Computed values

Within r2SCAN+rVV10, Ba2GeTe2F2 (space group P-4m2, No. 115) is found to have a gap slope with pressure of -74.1 meV/GPa, a calculated gap slope with log volume of 3.12 eV, a calculated least direct gap slope with log volume of 2.08 eV and a hydrostatic bulk modulus of 42.2 GPa.
Within DFT-r2SCAN, KTl2F7 (space group Cmmm) is found to have a gap slope with pressure of 60.6 meV/GPa, a calculated gap slope with log volume of -3.52 eV, a calculated least direct gap slope with log volume of -4.11 eV and a hydrostatic bulk modulus of 58.1 GPa.
Within r2SCAN+rVV10, HfSnO3 (space group R-3, No. 148) is found to have a gap slope with pressure of -166 meV/GPa, a calculated gap slope with log volume of 3.90 eV, a calculated least direct gap slope with log volume of 4.53 eV and a hydrostatic bulk modulus of 23.6 GPa.
Within r2SCAN+rVV10, C21H30AgF6Sb (space group R3, No. 146) is found to have a gap slope with pressure of -113 meV/GPa, a calculated gap slope with log volume of 1.55 eV, a calculated least direct gap slope with log volume of 1.50 eV and a hydrostatic bulk modulus of 13.7 GPa.
ZrF4 (zirconium fluoride) (space group P4_2/m, No. 84) was studied in DFT-r2SCAN, where its gap slope with pressure equals 16.2 meV/GPa, its calculated gap slope with log volume equals -1.72 eV, its calculated least direct gap slope with log volume equals -1.73 eV and its hydrostatic bulk modulus equals 106 GPa.
Rb2YBiSe4 (space group P2/m) was studied in r2SCAN+rVV10, where its gap slope with pressure equals 36.2 meV/GPa, its calculated gap slope with log volume equals -1.44 eV, its calculated least direct gap slope with log volume equals -1.72 eV and its hydrostatic bulk modulus equals 39.8 GPa.
Within DFT-r2SCAN, CaGa2SnO6 (space group R3, No. 146) is found to have a gap slope with pressure of 35.4 meV/GPa, a calculated gap slope with log volume of -5.72 eV, a calculated least direct gap slope with log volume of -6.11 eV and a hydrostatic bulk modulus of 162 GPa.
BaCdAs2O7 (space group P-1) was studied in DFT-r2SCAN, where its gap slope with pressure equals 33.3 meV/GPa, its calculated gap slope with log volume equals -2.10 eV, its calculated least direct gap slope with log volume equals -2.76 eV and its hydrostatic bulk modulus equals 63.0 GPa.
Within r2SCAN+rVV10, C18H12ClCu2N4O2 (space group Ama2, No. 40) is found to have a gap slope with pressure of 34.6 meV/GPa, a calculated gap slope with log volume of -0.51 eV, a calculated least direct gap slope with log volume of -0.51 eV and a hydrostatic bulk modulus of 14.6 GPa.
Within DFT-r2SCAN, MgSiAsP (space group I2_12_12_1, No. 24) is found to have a gap slope with pressure of -41.8 meV/GPa, a calculated gap slope with log volume of 2.98 eV, a calculated least direct gap slope with log volume of 2.98 eV and a hydrostatic bulk modulus of 71.2 GPa.
C10H2F4 (space group P2_1/c, No. 14) was studied in r2SCAN+rVV10, where its gap slope with pressure equals -51.7 meV/GPa, its calculated gap slope with log volume equals 0.64 eV, its calculated least direct gap slope with log volume equals 0.78 eV and its hydrostatic bulk modulus equals 12.3 GPa.
Rb2Mg3SiAs4 (space group C222, No. 21) was studied in r2SCAN+rVV10, where its gap slope with pressure equals 22.9 meV/GPa, its calculated gap slope with log volume equals -0.61 eV, its calculated least direct gap slope with log volume equals -2.12 eV and its hydrostatic bulk modulus equals 26.5 GPa.